{"formula": "cubic TiRbFrCl6", "sg": "#216", "xc": "GGA-PBEsol", "volume of the unit cell [Å³]": 1045, "number of formula units Z": 4}
{"formula": "monoclinic SnPb3Sr2Se6", "sg": "#12", "xc": "r2SCAN+rVV10", "volume of the unit cell (24 atoms) [Å³]": 701.3, "volume per atom [Å³]": 29.22}
{"formula": "rhombohedral In2AgAu2Pt", "sg": "#160", "xc": "GGA-PBEsol", "volume of the unit cell (hexagonal axes) [Å³]": 373.5, "number of atoms in the cell": 18}
{"formula": "tetragonal MnCs3Br5", "sg": "#140", "xc": "r2SCAN+U+rVV10", "volume of the unit cell (Z = 4) [Å³]": 1383, "volume per atom [Å³]": 38.41}